First-principles data

| crystal | space group | system | functional | remark | result |
|---|---|---|---|---|---|
| Ni1 Rh3 Zn4 | P4/mmm | (110) facet | r2SCAN | on (110), O next to Ni, H to Rh | E_a(H2O* dissociation, r2SCAN) 0.70 eV; ΔE‡_diss from H2O(g) (r²SCAN) 0.28 eV; r2SCAN transition-state energy for H2O dissociation 0.284 eV |
| BaGd2O4 | Pnma | - | r2SCAN | - | E_form -3.48 eV per atom |
| Ge1 Pt3 Si4 Sr2 | P-4m2 | - | r2SCAN | - | bare intraband plasma frequency ħω_p 4.71 eV; minimum Drude plasma frequency over polarization directions 2.18 eV; lowest-energy plasmon 16.04 eV; plasmonic FOM (−Re ε/Im ε) at 633 nm 0.47; solar absorptivity of the opaque material 38 %; T_lum (film thickness 10 nm) 32 % |
| Al1 In1 S5 Sr2 | Cmc21 | (010) facet, top layer half a plane of S, then S, from the bulk band edges | HSE06 | - | CBM depth below vacuum 4.14 eV |
| Ca1 O8 P2 Ti1 | C2/c | - | r2SCAN | - | elastic stiffness constant C11 101 GPa; elastic stiffness constant C12 43.5 GPa; elastic stiffness constant C13 33.5 GPa; elastic stiffness constant C22 224 GPa; elastic stiffness constant C23 80.6 GPa; elastic stiffness constant C33 135 GPa |
| LaYRh6B4 | Pmmm | - | r2SCAN | - | mean Bader atomic volume of lanthanum 18.4 Å³; mean Bader atomic volume of yttrium 14.0 Å³; mean Bader atomic volume of rhodium 16.0 Å³; mean Bader atomic volume of boron 8.0 Å³ |
| CaFeCoGe2 | I-4m2 | - | r2SCAN | - | g(E_F) 0.49 per eV per atom |
| Co1 Ga3 Sc1 | Pm-3m | - | r2SCAN | - | bulk modulus 107 GPa |
| NaGaCl3Br | Cm | Cm order with 50% unlike pairs | HSE06+BSE | doubtful: a label or description may not fit the structure that was computed | binding energy E_b of the lowest-energy direct exciton 1.508 eV |
| F8 K2 Sn1 | C2/m | - | r2SCAN | - | potassium electric field gradient (V_zz) -1.90 ×10²¹ V/m²; asymmetry parameter of the electric field gradient at K 0.51; magnitude of e²qQ/h at the K site 2.77 MHz; position of the highest-frequency peak in the potassium NQR spectrum 1.44 MHz; tin electric field gradient (V_zz) 2.71 ×10²¹ V/m²; asymmetry parameter of the electric field gradient at Sn 0.68 |
| Cr3 Pt1 | Pm-3n | - | r²SCAN + spin-orbit coupling | - | magnetocrystalline anisotropy K 9.15 MJ/m³; magnetic anisotropy energy (MAE) 1.1 meV per magnetic atom |
| LuVN2 | R-3m | - | r2SCAN | - | V/N 10.9 Å³/atom |
| Ag2 La8 Sn1 | C2/m | - | r2SCAN | - | average La Bader charge 0.65 e; average Ag Bader charge -1.70 e; average Sn Bader charge -1.84 e |
| Sb (0001) deposited on BaO-terminated BaTiO3 (001) (cubic perovskite type) | - | - | r²SCAN+rVV10 with HSE06 band edges | - | n-type Schottky barrier 2.40 eV |
| Cr1 N1 Ti1 | P4/nmm | - | r2SCAN | - | magnitude of e²qQ/h at the Ti site 3.89 MHz; position of the highest-frequency peak in the titanium NQR spectrum 0.834 MHz; nitrogen electric field gradient (V_zz) 0.13 ×10²¹ V/m²; asymmetry parameter of the electric field gradient at N 0.00; magnitude of e²qQ/h at the N site 0.066 MHz; position of the highest-frequency peak in the nitrogen NQR spectrum 0.049 MHz |
| Ge3 La5 | P63/mcm | - | r2SCAN | - | g(E_F) 0.68 per eV per atom |
| Cd2 Cl7 Cs2 K1 | I4/mmm | - | r²SCAN+rVV10 | - | energy offset between the first and second valence bands 0.01 eV |
| In2 Sc2 Zr1 | I4/mmm | - | TM | - | calculated energy band gap 0.00 eV |
| Al4 As4 Cd1 Mn5 Se6 | R3m | temperature: 300 | Boltzmann equation in r²SCAN | - | r2SCAN average phonon linewidth-to-frequency ratio at 300 K 1.3 %; off-diagonal share of the lattice thermal conductivity at 300 K from r2SCAN Boltzmann transport 1.97 % |
| RaSrSiS4 | P21/m | - | r²SCAN+rVV10 | - | mean Bader atomic volume of radium 30.9 Å³; mean Bader atomic volume of strontium 18.7 Å³; mean Bader atomic volume of silicon 5.4 Å³; mean Bader atomic volume of sulfur 32.0 Å³ |
| FeAlO3 | Pna21 | - | r²SCAN+U | - | c-axis hole effective mass 2.3 m₀; m*_h,b 4.0 m₀; m*_h,a 5.1 m₀ |
| Ge5 Pb1 Si2 | Pmm2 | - | GFN1-xTB (tight binding) | - | lowest zone-center optical phonon frequency (negative if imaginary) 20.27 cm-1 |
| C32H28F6N8O4Zn | P-1 | - | r²SCAN+rVV10 with HSE06 band edges | Its two limits cross in one growth, so at every Fermi level some native defect's formation energy is below zero, and by these energies the crystal would disorder or decompose in that growth | n-type Fermi-level limit below the conduction band edge 2.76 eV |
| P1 S4 Y1 | I41/acd | T = 600 K | r2SCAN | - | third-order anharmonic force in classically sampled thermal configurations as a percent of the harmonic force 23; four-phonon scattering as a percentage of all scattering of heat-carrying phonons 10; coherence contribution to lattice thermal conductivity in percent 37 |